lead (Pb) (Fm-3m) | DFT (PBEsol) | directionally averaged linear coefficient of thermal expansion (CTE) at 300 K 23.66 ppm/K | Grüneisen γ(300 K) 2.388 | constant-pressure heat capacity at 300 K 26.46 J/(mol K) | absolute entropy at 298.15 K 62.20 J/(mol K) [lab value: linear thermal expansion coefficient 29 10⁻⁶/K (at STP), Grüneisen parameter 2.73 (fcc), heat capacity 26 J/(mol K) (fcc), standard entropy 64.81 J/(mol K) (298.15 K)]
rocksalt lithium fluoride (LiF) | DFT (LDA) | directionally averaged linear coefficient of thermal expansion (CTE) at 300 K 27.41 ppm/K | Grüneisen γ(300 K) 1.643 | constant-pressure heat capacity at 300 K 40.88 J/(mol K) | absolute entropy at 298.15 K 32.52 J/(mol K) [lab value: linear thermal expansion coefficient 37 10⁻⁶/K (273 to 373 K), Grüneisen parameter 1.65 (rock salt, low-temperature limit), heat capacity 41.9 J/(mol K) (rock-salt, 298 K), standard entropy 35.9 J/(mol K) (cubic, 298 K)]
beta-mercury sulfide (HgS) | DFT (PBEsol) | directionally averaged linear coefficient of thermal expansion (CTE) at 300 K 2.571 ppm/K | Grüneisen γ(300 K) 0.304 | constant-pressure heat capacity at 300 K 47.00 J/(mol K) | absolute entropy at 298.15 K 87.68 J/(mol K) [lab value: linear thermal expansion coefficient 7.7 10⁻⁶/K (zincblende, 300 K), heat capacity 48.8 J/(mol K) (sphalerite, 300 K), standard entropy 83.3 J/(mol K) (β (metacinnabar, zincblende), 298 K)]
Sr4SeS3 (Pm-3m) | PET-OMAD-S (machine-learned potential) | directionally averaged linear coefficient of thermal expansion (CTE) at 300 K 14.95 ppm/K | Grüneisen γ(300 K) 1.509 | constant-pressure heat capacity at 300 K 194.72 J/(mol K) | absolute entropy at 298.15 K 290.08 J/(mol K)